Calculations on Ho4RuBr5 in P42/nnm, No. 134 with r2SCAN+rVV10 yield an in-plane electron effective mass m*ab of 4.1 m₀ and an effective mass of electrons along the crystallographic c axis of 11 m₀.
With r²SCAN, we obtain for BaCaPdO3 in C2/m a b-axis electron effective mass of 0.18 m₀, an effective electron mass at 4° to the a direction of 7.8 m₀ and an electron effective mass at 4° from c* of 14 m₀.
Calculations on C4H4BrCuO4PS in P21/c, No. 14 with r2SCAN+rVV10 yield an effective mass of electrons along the crystallographic c axis of 23 m₀.
Calculations on Rb3PrAc2Se6 in C2/m, No. 12 with r2SCAN+rVV10 yield a b-axis electron effective mass of 0.46 m₀, an electron effective mass at 9° from c* of 0.59 m₀ and an effective electron mass at 9° to the a direction of 0.76 m₀.